| crystal | space group | theory | result | experiment |
|---|---|---|---|---|
| GaScLi<sub>2</sub>Te<sub>4</sub> | I-4 | DFT (PBEsol) | Hill-averaged shear modulus G<sub>H</sub> 6.93 GPa; Young's modulus E in the Hill approximation 19.15 GPa; elastic stiffness constant C<sub>11</sub> 32.14 GPa; elastic stiffness constant C<sub>12</sub> 22.07 GPa; elastic stiffness constant C<sub>13</sub> 24.72 GPa | - |
| Pt<sub>7</sub>Eu<sub>3</sub>B<sub>2</sub> | R-3m | r2SCAN meta-GGA | Fermi-level density of states 0.56 per eV per atom | - |
| Cu<sub>4</sub>Sc<sub>2</sub>As<sub>5</sub> | I4/mmm | r2SCAN meta-GGA | real part of the relative permittivity at 633 nm -3.0; absorptive part ε<sub>2</sub> of the complex permittivity for 633 nm light 17 | - |
| Au<sub>2</sub>CdF<sub>12</sub> | C2/c | r2SCAN with spin–orbit coupling | hole-band spin splitting 0.00 meV; valence-band linear Rashba/Dresselhaus spin-splitting coefficient 0.00 eV Å; conduction-band spin splitting 0.00 meV; conduction-band spin-splitting coefficient α 0.00 eV Å | - |
| Mg2MnWO6 | #14 | r2SCAN+U | mean atomic volume 10.7 Å^3/atom | - |
| Ag<sub>4</sub>SF<sub>2</sub> | P2<sub>1</sub>/m | r2SCAN meta-GGA | spectral reflectance R(λ) at 450 nm 27 %; spectral reflectance R(λ) at 550 nm 24 %; spectral reflectance R(λ) at 633 nm 24 %; spectral reflectance R(λ) at 650 nm 24 % | - |
| C<sub>10</sub>H<sub>12</sub>N<sub>4</sub>O<sub>5</sub>S | P1 | r2SCAN+rVV10 | C–S nearest-neighbor distance 1.74 angstrom | - |
| nitrogen tetroxide | P2<sub>1</sub>/c | r2SCAN+rVV10 | bulk modulus K 13 GPa | N2O4 (ionic nitrosonium nitrate, orthorhombic, Pna21): bulk modulus = 45.2 GPa (298 K, Birch-Murnaghan fit, extrapolated to zero pressure, X-ray diffraction compression) |